Calculated properties

monoclinic LiYMgWN4 [Pc] | DFT (r2SCAN) | volume of the conventional unit cell: 220.6 Å³ | number of formula units Z: 2
tetragonal CaCdO2 [P4/mmm] | DFT (r2SCAN) | volume of the unit cell: 53.40 Å³ | number of atoms in the cell: 4
MgZn2P2 [Ibca] | DFT (r2SCAN) | unit cell volume: 1538 Å³ | number of atoms in the cell: 80 | volume per atom: 19.22 Å³
monoclinic CsKAgSb [P21/m] | MACE-MPA-0 (machine-learned potential) | unit cell volume: 313.2 Å³ | number of atoms in the cell: 8
A15 niobium-three-tin [Pm-3n] | hybrid DFT (HSE06) | unit-cell volume: 147.7 Å³ | number of formula units Z: 2 | volume per atom: 18.46 Å³
rhombohedral Mn7Co [R-3m] | hybrid DFT (HSE06) | cell volume V (hexagonal axes): 394.2 Å³ | number of atoms in the cell: 24 | volume per atom: 16.42 Å³
tetragonal TaNi3 | DFT (PBEsol) | cell volume V (8 atoms): 95.19 Å³ | volume per atom: 11.90 Å³
hexagonal Hf2GaC [P63/mmc] | DFT (r2SCAN) | volume of the unit cell: 129.7 Å³ | number of atoms in the cell: 8
tetragonal EuPd2Ge2 [P4/nmm] | DFT (PBE) | conventional cell volume: 195.8 Å³ | number of atoms in the cell: 10
cubic Ac2IrHg [Fm-3m] | DFT (r2SCAN) | unit cell volume: 457.9 Å³ | number of formula units Z: 4
half-Heusler ScNiSb [F-43m] | DFT (r2SCAN) | cell volume V (Z = 4): 224.4 Å³
trigonal HgGeTe [P3m1] | r2SCAN+rVV10 | unit-cell volume: 81.13 Å³ | number of formula units Z: 1 | volume per atom: 27.04 Å³
tetragonal Hf3TiGa4Sb4 [I4mm] | r2SCAN+SOC | volume of the conventional unit cell (24 atoms): 499.6 Å³
tetragonal BiNbO4 (bismuth orthoniobate) [I41/a] | DFT (r2SCAN) | conventional cell volume (Z = 4): 321.4 Å³ | volume per atom: 13.39 Å³
TaWN2 [Pmm2] | DFT (PBEsol) | conventional cell volume (Z = 1): 41.44 Å³ | volume per atom: 10.36 Å³
tetragonal CrPd5As [P4/mmm] | DFT (r2SCAN) | cell volume V (7 atoms): 108.9 Å³